Q: What does HSE06+SOC give for hole carriers in trigonal ordered AgIn0.5Ga0.5O2 [P-3m1, No. 164]?
A: The Seebeck coefficient at 900 K (doping 1e+18 per cm³) is 848 μV/K, the Seebeck coefficient at 900 K (doping 1e+19 per cm³) is 650 μV/K, the Seebeck coefficient at 900 K (doping 1e+20 per cm³) is 451 μV/K and the Seebeck coefficient at 900 K (doping 1e+21 per cm³) is 251 μV/K.